First-principles data

## SrPbHg6Ti8O24 (R-3)
r2SCAN results
unit cell volume (hexagonal axes, 120 atoms): 1400 Å³

## Zr2FeIn (P4/mmm)
r2SCAN results
remark: doubtful: it relaxed to a cell whose proportions differ from the given one's by over 8%
conventional cell volume: 78.15 Å³
number of atoms in the cell: 4

## Mg3Cd2ZnTe6 (P-4m2)
LDA results
cell volume (Z = 1): 385.0 Å³
volume per atom: 32.08 Å³

## C54 TiSi2 (Fddd)
r2SCAN results
unit cell volume (Z = 8): 335.3 Å³

## Sn4Zn4Te3Se5 (Cm)
rev-vdW-DF2 results
conventional cell volume: 913.3 Å³
number of formula units Z: 2

## Rb2Be8As5P (P2/m)
PET-MAD-S 1.6 (machine-learned potential) results
unit cell volume (16 atoms): 280.1 Å³

## Na3LiCa4Tl4Sn4 (P-43m)
r2SCAN+D3(BJ)-ATM results
cell volume (16 atoms): 426.3 Å³

## Au2PdNiSi4 (Pm)
PBEsol results
cell volume V: 119.4 Å³
number of formula units Z: 1
volume per atom: 14.93 Å³

## Pb4S2SeTe (Cmmm)
PBE results
unit-cell volume (16 atoms): 486.6 Å³

## TiV2O7 (Pa-3)
r2SCAN+U+rVV10 results
cell volume: 621.6 Å³
number of formula units Z: 4

## La3AgSiTe7 (P63)
r2SCAN+rVV10 results
unit cell volume (24 atoms): 757.2 Å³

## antiperovskite Ca3SnO
PBEsol results
volume of the unit cell (5 atoms): 108.7 Å³
volume per atom: 21.73 Å³

## chlorargyrite (silver monochloride)
r2SCAN results
volume of the conventional unit cell (Z = 4): 170.5 Å³
volume per atom: 21.31 Å³

## Pb3Ga10GeO20 (C2/m)
r2SCAN results
unit-cell volume (68 atoms): 885.4 Å³
volume per atom: 13.02 Å³

## Mg2As (I4/mmm)
r2SCAN results
unit cell volume (12 atoms): 234.8 Å³

## Sc2NbZn (P4/mmm)
mBEEF results
volume of the unit cell: 78.52 Å³
number of atoms in the cell: 4
volume per atom: 19.63 Å³

## RuSF2 (P21)
r2SCAN+rVV10 results
conventional cell volume: 1112 Å³
number of formula units Z: 20
volume per atom: 13.90 Å³

## CdSe (cadmium(II) selenide) (I-43m)
PBEsol results
conventional cell volume (16 atoms): 573.4 Å³
volume per atom: 35.83 Å³

## Ag3O4 (P21/c)
r2SCAN results
volume of the conventional unit cell (Z = 2): 183.1 Å³

## La4SbAs2Te (P2/m)
PET-MAD-S 1.6 (machine-learned potential) results
volume of the conventional unit cell: 256.4 Å³
number of formula units Z: 1

## W2CrMoO12 (Imm2)
PBEsol results
unit-cell volume (Z = 2): 436.5 Å³

## Nb2O5 (diniobium pentoxide) (Cmmm)
r2SCAN results
unit-cell volume: 193.3 Å³
number of atoms in the cell: 14

## Ag2ScTe3 (C2/m)
r2SCAN+rVV10 results
unit cell volume: 657.8 Å³
number of formula units Z: 4
volume per atom: 27.41 Å³

## Mo (Im-3m)
PBE results
unit cell volume (2 atoms): 31.73 Å³